First-principles data

Task: estimate the r2SCAN meta-GGA result for Y₆AgS₄ (Cmcm).
Answer: E_above_hull 0.0 meV per atom, cohesive energy per atom 5.32 eV per atom, Fermi-level density of states 0.50 per eV per atom, unrenormalised electronic heat capacity coefficient 12.9 mJ/(mol K²) and density ρ 5.01 g/cm^3

Q: What does r2SCAN meta-GGA give for CaYPt₂In₄ (Amm2)?
A: The E_above_hull is 8 meV per atom, the cohesive energy per atom is 4.24 eV per atom, the Fermi-level density of states is 0.43 per eV per atom, the unrenormalised electronic heat capacity coefficient is 8.08 mJ/(mol K²), the density ρ is 9.10 g/cm^3 and the formation energy with SOC is -0.841 eV per atom.

Task: estimate the PBEsol+DMFT result for V₄InAlC₂ (P6̄m2).
Answer: Sommerfeld parameter γ 14.080 mJ/(mol K²)

Q: What does r2SCAN meta-GGA give for La2Co2Zn15 (R-3m)?
A: The E_above_hull is 52 meV per atom, the cohesive energy per atom is 2.30 eV per atom, the Fermi-level density of states is 0.35 per eV per atom, the unrenormalised electronic heat capacity coefficient is 15.8 mJ/(mol K²) and the density ρ is 7.56 g/cm^3.

Task: estimate the PBEsol+DMFT result for NbPt₂Ge₃ (Pm).
Answer: Sommerfeld parameter γ 6.564 mJ/(mol K²)

Q: What does r²SCAN+U give for BaCoNb₂O₈ (P1̄)?
A: The phonon entropy Sph(50 K) is 28 J/(mol K), the phonon entropy Sph(100 K) is 76 J/(mol K), the phonon entropy Sph(200 K) is 172 J/(mol K), the phonon entropy Sph(298 K) is 252 J/(mol K), the phonon entropy Sph(600 K) is 428 J/(mol K) and the phonon entropy Sph(1000 K) is 574 J/(mol K).

Task: estimate the r2SCAN meta-GGA result for TiZn₂In (P4/mmm).
Answer: E_above_hull 0.0 meV per atom, cohesive energy per atom 2.73 eV per atom, Fermi-level density of states 0.42 per eV per atom, unrenormalised electronic heat capacity coefficient 3.92 mJ/(mol K²) and density ρ 7.39 g/cm^3

Task: estimate the r2SCAN meta-GGA result for MnRuIrAl (F4̄3m).
Answer: E_above_hull 0.0 meV per atom, cohesive energy per atom 5.72 eV per atom, Fermi-level density of states 0.49 per eV per atom, unrenormalised electronic heat capacity coefficient 4.60 mJ/(mol K²), density ρ 11.61 g/cm^3 and formation energy with SOC -0.650 eV per atom

Task: estimate the PBEsol+DMFT result for CrPt₂ (I4/mmm).
Answer: Sommerfeld parameter γ 14.643 mJ/(mol K²)

Q: What does r2SCAN meta-GGA give for Ni₂Rh₃Cu (C2/c)?
A: The E_above_hull is 60 meV per atom, the cohesive energy per atom is 4.86 eV per atom, the Fermi-level density of states is 1.15 per eV per atom, the unrenormalised electronic heat capacity coefficient is 16.26 mJ/(mol K²) and the density ρ is 10.78 g/cm^3.

Task: estimate the r²SCAN+rVV10 result for CsTl₅Bi₂ (Immm).
Answer: E_above_hull 51 meV per atom, cohesive energy per atom 2.32 eV per atom, Fermi-level density of states 0.40 per eV per atom, unrenormalised electronic heat capacity coefficient 7.60 mJ/(mol K²), density ρ 9.15 g/cm^3 and formation energy with SOC -0.138 eV per atom

Q: What does PBEsol+DMFT give for a (112̄0)-oriented surface of IrCo₂Ni (P6̄m2) (d_slab = 5.2 Å)?
A: The Sommerfeld parameter γ is 126.76 mJ/(mol K²).

Q: What does r2SCAN meta-GGA give for Pt2ZnGa (P4/mmm)?
A: The E_above_hull is 58 meV per atom, the cohesive energy per atom is 4.53 eV per atom, the Fermi-level density of states is 0.21 per eV per atom, the unrenormalised electronic heat capacity coefficient is 1.96 mJ/(mol K²), the density ρ is 15.13 g/cm^3 and the formation energy with SOC is -0.579 eV per atom.

Q: What does r2SCAN meta-GGA give for CaGeSiO5 (C2/c)?
A: The CV,m at 50 K is 11.2 J/(mol K), the CV,m at 100 K is 44.0 J/(mol K), the CV,m at 200 K is 101.6 J/(mol K), the CV,m at 298 K is 135.2 J/(mol K), the CV,m at 600 K is 176.8 J/(mol K) and the CV,m at 1000 K is 190.4 J/(mol K).

Q: What does r²SCAN+rVV10 give for CrTeSe₄ (C2/m)?
A: The phonon entropy Sph(50 K) is 25.8 J/(mol K), the phonon entropy Sph(100 K) is 79.2 J/(mol K), the phonon entropy Sph(200 K) is 162.6 J/(mol K), the phonon entropy Sph(298 K) is 218.4 J/(mol K), the phonon entropy Sph(600 K) is 319.8 J/(mol K) and the phonon entropy Sph(1000 K) is 396.0 J/(mol K).

Task: estimate the a learned potential, harmonic, at constant volume, on a structure that the potential relaxed and DFT didn't result for KH₂S₃ (P1).
Answer: MLIP harmonic CV(298 K) 113.4 J/(mol K)

Q: What does r²SCAN+rVV10, harmonic give for BiInTe (Pnma)?
A: The first phonon band gap edge ratio from r2SCAN (upper/lower, 1 when there is no gap) is 1.2, the E_ZPE (r2SCAN) is 17.5 meV per atom and the vib. entropy (298 K, r2SCAN) is 147.3 J/(mol K).

Q: What does r2SCAN meta-GGA give for La₃OsO₇ (Cmcm)?
A: The CV,m at 50 K is 48 J/(mol K), the CV,m at 100 K is 108 J/(mol K), the CV,m at 200 K is 188 J/(mol K), the CV,m at 298 K is 226 J/(mol K), the CV,m at 600 K is 260 J/(mol K) and the CV,m at 1000 K is 268 J/(mol K).

Task: estimate the PBEsol+DMFT result for Ni₅Cu₂Au₂ (Immm) (-2% (001) biaxial strain).
Answer: Sommerfeld parameter γ 67.842 mJ/(mol K²)

Task: estimate the DFT (PBEsol) result for δ-WN (P6̄m2).
Answer: average linear thermal expansion coefficient at room temperature 8.043 ppm/°C, Grüneisen coefficient at a temperature of 300 K 2.834, isobaric heat capacity Cp at room temperature 42.80 J/(mol K) and absolute entropy at 298.15 K 48.36 J/(mol K)

Task: estimate the r2SCAN meta-GGA result for Sr₂Fe₂Si₂C (C2/m).
Answer: E_above_hull 106 meV per atom, cohesive energy per atom 4.49 eV per atom, Fermi-level density of states 0.52 per eV per atom, unrenormalised electronic heat capacity coefficient 8.54 mJ/(mol K²) and density ρ 4.48 g/cm^3

Q: What does r2SCAN meta-GGA give for Mg2Pd4GaSn (R-3m)?
A: The E_above_hull is 4 meV per atom, the cohesive energy per atom is 3.92 eV per atom, the Fermi-level density of states is 0.29 per eV per atom, the unrenormalised electronic heat capacity coefficient is 5.44 mJ/(mol K²), the density ρ is 8.70 g/cm^3 and the formation energy with SOC is -0.679 eV per atom.

Task: estimate the PBEsol+DMFT result for MnFe₂Pt₃ (P2/m) (at the lattice parameters of MnFe₂Ni₃).
Answer: Sommerfeld parameter γ 35.730 mJ/(mol K²)

Q: What does r2SCAN meta-GGA give for AgRu2(P2O7)2 (P-1)?
A: The E_above_hull is 0.0 meV per atom, the cohesive energy per atom is 5.13 eV per atom, the Fermi-level density of states is 0.15 per eV per atom, the unrenormalised electronic heat capacity coefficient is 7.6 mJ/(mol K²) and the density ρ is 4.23 g/cm^3.